Q: What does DFT-r2SCAN give for Ni₄Th₃Sb₄ [I4̄2m, No. 121]?
A: The unit cell volume is 538.1 Å³ and the number of formula units Z is 2.

Q: What does DFT-r2SCAN give for Au₁₂WMg₃ [P4/mmm, No. 123]?
A: The unit cell volume is 277.4 Å³ and the number of atoms in the cell is 16.

Task: estimate the rVV10 result for SnS₂ [R3̄m, No. 166].
Answer: unit cell volume (hexagonal axes) 215.8 Å³, number of atoms in the cell 9 and volume per atom 23.97 Å³

Q: What does MACE-MPA-0 (machine-learned potential) give for Na₂BrCl [P4/mmm, No. 123]?
A: The cell volume V is 102.5 Å³ and the number of formula units Z is 1.

Q: What does DFT-r2SCAN give for Mg2SnN [P63/mmc]?
A: The cell volume (8 atoms) is 134.7 Å³.

Task: estimate the DFT-r2SCAN result for Ga₈Fe₄La [I4/mmm, No. 139].
Answer: cell volume 400.4 Å³ and number of formula units Z 2

Q: What does DFT-r2SCAN give for LiSr2CuH6 [P4/mmm]?
A: The volume of the unit cell (Z = 1) is 107.5 Å³.

Q: What does DFT-PBE give for PbCdSe2 [Pmn21]?
A: The volume of the conventional unit cell is 234.1 Å³, the number of formula units Z is 2 and the volume per atom is 29.27 Å³.